First-principles data

gadolinium yttrium oxide (GdYO₃) [#62] | r2SCAN (remark: has imaginary modes) | most imaginary phonon frequency: -54 cm-1 | highest phonon frequency: 637 cm-1 | highest longitudinal phonon frequency at gamma: 632 cm-1
K2FeF5·H2O [C2/c] | r²SCAN+U (remark: has imaginary modes) | most imaginary phonon frequency: -30 cm-1 | highest phonon frequency: 3350 cm-1 | highest longitudinal phonon frequency at gamma: 3350 cm-1
FeSnOS [P4/nmm] | r2SCAN (remark: has imaginary modes) | most imaginary phonon frequency: -36 cm-1 | highest phonon frequency: 523 cm-1
La₂PdGa₁₂ intermetallic [#125] | r2SCAN (remark: has imaginary modes) | most imaginary phonon frequency: -32 cm-1 | highest phonon frequency: 248 cm-1
Sr₂ScCrAsO₃ [#129] | r2SCAN (remark: has imaginary modes) | most imaginary phonon frequency: -54 cm-1 | highest phonon frequency: 726 cm-1
gold rhodium selenide (AuRhSe₂) [#166] | r2SCAN (remark: has imaginary modes) | most imaginary phonon frequency: -19 cm-1 | highest phonon frequency: 286 cm-1 | highest longitudinal phonon frequency at gamma: 286 cm-1
yttrium manganese oxide (YMn₇O₁₂) [#204] | r²SCAN+U (remark: has imaginary modes) | most imaginary phonon frequency: -65 cm-1
AgBiW2O8 [C2/m] | r2SCAN (remark: has imaginary modes) | most imaginary phonon frequency: -18 cm-1 | highest phonon frequency: 940 cm-1 | highest longitudinal phonon frequency at gamma: 936 cm-1